formula, space group, theory, net magnetic moment [μB/formula unit]
Zr9Ti, Amm2, DFT-r2SCAN, 0.00